Ag1 Ba1 La1 Se3 in P2_1/m was studied in DFT (r2SCAN), where its unit cell volume equals 365.9 Å³ and its number of atoms in the cell equals 12.

Within SevenNet-0 (machine-learned potential), Ag1 Au3 Pd2 in C2/m is found to have a unit cell volume of 205.8 Å³ and a number of atoms in the cell of 12.

Hg5 S2 Se3 in Imm2 was studied in DFT (r2SCAN), where its unit cell volume equals 561.7 Å³ and its number of formula units Z equals 2.

Within EAM (force field), iron in I4/mmm (remark: doubtful) is found to have a unit cell volume (2 atoms) of 23.89 Å³.

Fr1 Se2 Y1 in R-3m was studied in hybrid DFT (HSE06), where its unit cell volume (hexagonal axes) equals 400.1 Å³ and its number of formula units Z equals 3.

Within DFT-PBEsol, Bi1 Ge1 In1 Se4 in I-4m2 is found to have a unit cell volume (Z = 2) of 354.6 Å³.

C1 Ti3 Zn1 in P6_3/mmc was studied in DFT-PBEsol, where its unit cell volume equals 136.5 Å³ and its number of formula units Z equals 2.

verneite (Na2Ca3Al2F14) was studied in r²SCAN+rVV10, where its unit cell volume equals 1045 Å³, its number of formula units Z equals 4 and its volume per atom equals 12.44 Å³.

Ag1 Au2 In6 Ni3 in R-3 was studied in DFT-PBEsol, where its unit cell volume (hexagonal axes, 36 atoms) equals 695.9 Å³.

Ag1 Au1 Mg1 Pd1 in Pmmm was studied in hybrid DFT (HSE06), where its unit cell volume equals 66.16 Å³, its number of atoms in the cell equals 4 and its volume per atom equals 16.54 Å³.

Within DFT (LDA), Hf1 N3 Ta1 Zr1 in P3m1 is found to have a unit cell volume (Z = 1) of 65.96 Å³.

AuPbSb in F-43m was studied in MS2, where its unit cell volume equals 316.6 Å³ and its number of formula units Z equals 4.

Within PET-OMat-S (machine-learned potential), Cr1 N2 Zr1 in P4/mmm is found to have a unit cell volume of 43.61 Å³, a number of atoms in the cell of 4 and a volume per atom of 10.90 Å³.

Within r²SCAN+D3(BJ), Ba2 Br1 Cl1 Mg1 S2 in I4mm is found to have a unit cell volume (Z = 2) of 393.3 Å³ and a volume per atom of 28.09 Å³.

zinc-blende SrO in F-43m was studied in DFT (r2SCAN), where its unit cell volume equals 174.1 Å³ and its number of atoms in the cell equals 8.

Within SevenNet-0 (machine-learned potential), C2 In1 Si1 Zr4 in P-6m2 is found to have a unit cell volume of 139.9 Å³, a number of formula units Z of 1 and a volume per atom of 17.49 Å³.

TiVMoMn in F-43m was studied in DFT (r2SCAN), where its unit cell volume equals 230.9 Å³, its number of atoms in the cell equals 16 and its volume per atom equals 14.43 Å³.

Co2 Pd1 Pt1 in C2/m was studied in MACE-MPA-0 (machine-learned potential), where its unit cell volume equals 108.9 Å³, its number of formula units Z equals 2 and its volume per atom equals 13.61 Å³.

Pd2 Sc1 Y1 in Fm-3m was studied in DFT (LDA), where its unit cell volume equals 296.1 Å³ and its number of atoms in the cell equals 16.

Ga2 O4 Sn1 in Ama2 was studied in DFT (r2SCAN), where its unit cell volume equals 417.5 Å³, its number of atoms in the cell equals 28 and its volume per atom equals 14.91 Å³.

Within DFT (LDA), Cd4SSeTe2 in Amm2 is found to have a unit cell volume (16 atoms) of 467.6 Å³ and a volume per atom of 29.22 Å³.

Hf1 O4 Pt1 in Pnma was studied in DFT (r2SCAN), where its unit cell volume equals 325.7 Å³ and its number of formula units Z equals 4.

RbBiHf2O6 in R3 was studied in DFT (r2SCAN), where its unit cell volume (hexagonal axes, Z = 3) equals 435.6 Å³.

Within hybrid DFT (HSE06), mercuric oxide in R3m is found to have a unit cell volume (hexagonal axes) of 316.1 Å³ and a number of formula units Z of 9.

Within CHGNet 0.3.0 (machine-learned potential), Ag5 Sr1 in P6/mmm is found to have a unit cell volume (Z = 1) of 134.6 Å³.

Al2 Nb1 Pt1 Ta4 in Pm was studied in PET-OMAD-S (machine-learned potential), where its unit cell volume (8 atoms) equals 132.9 Å³.

Ag2 Ga1 La1 S4 in I-42m was studied in HSE06+D3, where its unit cell volume (Z = 2) equals 328.3 Å³.

Within DFT (r2SCAN), Cd1 Ge3 In6 Mg2 P12 in I222 is found to have a unit cell volume of 1150 Å³ and a number of formula units Z of 2.

As1 Ba4 S3 in Pm-3m was studied in DFT-PBEsol, where its unit cell volume (Z = 1) equals 260.8 Å³.

Within r²SCAN-L, FeAl2Si in P63/mmc is found to have a unit cell volume of 104.8 Å³ and a number of formula units Z of 2.

Within vdW-DF-cx, cubic silver oxide in Pn-3m is found to have a unit cell volume of 107.4 Å³ and a number of formula units Z of 2.

Ni2AuCuIn8 in P422 was studied in DFT-PBEsol, where its unit cell volume equals 229.8 Å³ and its number of atoms in the cell equals 12.